* Li5DyS4 (R3m): r²SCAN D_calc 2.96 g/cm^3, E_hull (compound itself excluded from the hull) 41 meV/atom
* Al(OH)₂F·2H₂O (Imm2, #44): r2SCAN+rVV10 D_calc 2.15 g/cm^3, E_hull (compound itself excluded from the hull) 15 meV/atom, atomisation energy per atom 4.21 eV/atom
* ScZrVF9 (P2/m): r2SCAN+U D_calc 2.70 g/cm^3, E_hull (compound itself excluded from the hull) 91 meV/atom, electronic density of states at the Fermi level N(E_F) 0.22 per eV per atom
* MgIBr (P-3m1, #164): r²SCAN D_calc 4.00 g/cm^3, E_hull (compound itself excluded from the hull) 25 meV/atom, atomisation energy per atom 2.87 eV/atom
* francium cobalt oxide Fr₅Co₂O₇ (Pc, #7): r2SCAN+U D_calc 6.26 g/cm^3, E_hull (compound itself excluded from the hull) 72 meV/atom
* LaY2Ga (P4/mmm): r²SCAN D_calc 5.70 g/cm^3, electronic density of states at the Fermi level N(E_F) 0.76 per eV per atom
* KLi2ZrP2 (P-3m1): r2SCAN+rVV10 D_calc 2.50 g/cm^3, E_hull (compound itself excluded from the hull) 141 meV/atom, atomisation energy per atom 3.70 eV/atom, electronic density of states at the Fermi level N(E_F) 0.32 per eV per atom
* Ca-Au compound Ca₃Au (Pnma, #62): r²SCAN D_calc 4.00 g/cm^3, E_hull (compound itself excluded from the hull) 1 meV/atom, atomisation energy per atom 2.92 eV/atom, electronic density of states at the Fermi level N(E_F) 0.87 per eV per atom